Simulation summary

Q: What does DFT-r2SCAN give for La3Pd4Zn2 (C2/m, No. 12)?
A: The unit-cell volume is 399.1 Å³, the number of atoms in the cell is 18 and the volume per atom is 22.17 Å³.

Task: estimate the MACE-MPA-0 (machine-learned potential) result for Na2MoOBr5 (I4mm) (remark: not the ground state).
Answer: unit-cell volume (Z = 2) 586.4 Å³ and volume per atom 32.58 Å³

Task: estimate the DFT-HSE06 result for Hf2AlN3 (Immm, No. 71).
Answer: unit-cell volume (12 atoms) 127.5 Å³

Q: What does DFT-PBE give for MgMnOSe (Pm, No. 6)?
A: The unit-cell volume (Z = 1) is 61.41 Å³.

Q: What does AM05 give for In2GaSb3 (Imm2, No. 44)?
A: The unit-cell volume (Z = 2) is 394.0 Å³ and the volume per atom is 32.83 Å³.

Q: What does DFT-r2SCAN give for CaAu2GaAl (I-4m2, No. 119)?
A: The unit-cell volume is 203.3 Å³ and the number of atoms in the cell is 10.

Q: What does DFT (LDA) give for LiCrS2 (P-3m1, No. 164)?
A: The unit-cell volume (4 atoms) is 58.84 Å³ and the volume per atom is 14.71 Å³.

Task: estimate the SCAN result for PtCu2In (P4/mmm, No. 123).
Answer: unit-cell volume (4 atoms) 57.18 Å³

Q: What does DFT-PBEsol give for NbAl (Cmmm)?
A: The unit-cell volume (Z = 6) is 197.1 Å³.

Task: estimate the MACE-MPA-0 (machine-learned potential) result for Zn4SSe2Te (Amm2, No. 38).
Answer: unit-cell volume 387.7 Å³ and number of formula units Z 2

Task: estimate the DFT-r2SCAN result for SrAlO2F (P1, No. 1).
Answer: unit-cell volume 1155 Å³, number of atoms in the cell 80 and volume per atom 14.44 Å³

Task: estimate the r2SCAN+D3(BJ) result for NiSeS (R-3m, No. 166).
Answer: unit-cell volume (hexagonal axes, 18 atoms) 305.3 Å³ and volume per atom 16.96 Å³

Task: estimate the DFT-r2SCAN result for CaNi2B2N (I4/mmm).
Answer: unit-cell volume (12 atoms) 125.3 Å³

Q: What does EAM (force field) give for TaCo3 (I4/mmm, No. 139)?
A: The unit-cell volume is 197.7 Å³ and the number of formula units Z is 4.

Task: estimate the DFT-r2SCAN result for Ga2GeO5 (Pnnm, No. 58).
Answer: unit-cell volume 393.0 Å³, number of formula units Z 4 and volume per atom 12.28 Å³

Q: What does optPBE-vdW give for AlGeSb (P-3m1, No. 164)?
A: The unit-cell volume (6 atoms) is 173.6 Å³.

Q: What does MACE-MPA-0 (machine-learned potential) give for TiNbRu2 (P4/mmm, No. 123)?
A: The unit-cell volume (Z = 1) is 61.08 Å³.

Task: estimate the PET-OMat-S (machine-learned potential) result for CrRh8 (I4/mmm, No. 139).
Answer: unit-cell volume (Z = 2) 247.9 Å³

Task: estimate the CHGNet 0.3.0 (machine-learned potential) result for BaTiO3 (Amm2).
Answer: unit-cell volume 135.8 Å³ and number of formula units Z 2

Task: estimate the DFT (LDA) result for Hf4N2AsS (P-6m2).
Answer: unit-cell volume (Z = 1) 112.9 Å³

Q: What does rev-vdW-DF2 give for B2 cobalt monoaluminide (Pm-3m, No. 221)?
A: The unit-cell volume is 22.81 Å³ and the number of formula units Z is 1.

Task: estimate the r2SCAN+rVV10 result for CeOBr2 (P63/mmc).
Answer: unit-cell volume 187.8 Å³ and number of atoms in the cell 8

Q: What does DFT-r2SCAN give for Ti2Si (P63/mmc, No. 194)?
A: The unit-cell volume (Z = 2) is 89.76 Å³.

Q: What does r2SCAN+rVV10 give for vimsite (calcium metaborate dihydrate)?
A: The unit-cell volume is 416.5 Å³ and the number of atoms in the cell is 52.

Task: estimate the PET-OMAD-S (machine-learned potential) result for Ba4SbSe2Br (I4/mmm, No. 139).
Answer: unit-cell volume 603.4 Å³ and number of formula units Z 2

Q: What does DFT-r2SCAN give for Ta3B2 (P4/mbm, No. 127)?
A: The unit-cell volume is 125.6 Å³, the number of atoms in the cell is 10 and the volume per atom is 12.56 Å³.

Task: estimate the TM result for IrRhPt4Al4 (C2/m, No. 12).
Answer: unit-cell volume (20 atoms) 298.3 Å³ and volume per atom 14.92 Å³

Q: What does DFT-r2SCAN give for CuPt-type GaAs0.5Sb0.5?
A: The unit-cell volume (hexagonal axes) is 309.5 Å³ and the number of atoms in the cell is 12.

Q: What does r2SCAN+rVV10 give for V2MoTe6 (C2/m)?
A: The unit-cell volume (18 atoms) is 455.6 Å³.

Task: estimate the DFT-r2SCAN result for Ti5ZnCd2 (I4/mmm, No. 139).
Answer: unit-cell volume 276.0 Å³ and number of formula units Z 2

Q: What does optB86b-vdW give for SnSb4Te7 (P-3m1)?
A: The unit-cell volume (12 atoms) is 389.9 Å³ and the volume per atom is 32.49 Å³.

Q: What does DFT-r2SCAN give for LuO(OH) (Amm2)?
A: The unit-cell volume is 88.72 Å³ and the number of atoms in the cell is 8.